formula, space group, method, result
Sn₂IrBa, Cmcm, r²SCAN, interband ε_2 at 3 eV 11; interband ε_2 at 5 eV 7.3
CuMgSi, Imm2, r²SCAN, interband ε_2 at 0.5 eV 14; interband ε_2 at 0.75 eV 18; interband ε_2 at 1 eV 15; interband ε_2 at 1.25 eV 11; interband ε_2 at 1.5 eV 15; interband ε_2 at 2 eV 22
Zn₂Ag₃Pd₄, C2/m, r²SCAN, interband ε_2 at 0.5 eV 39; interband ε_2 at 0.75 eV 23; interband ε_2 at 1 eV 16; interband ε_2 at 1.25 eV 14; interband ε_2 at 1.5 eV 14; interband ε_2 at 2 eV 14
Zn₂Pd₂Ba, I4/mmm, r²SCAN, interband ε_2 at 3 eV 9.1; interband ε_2 at 5 eV 3.2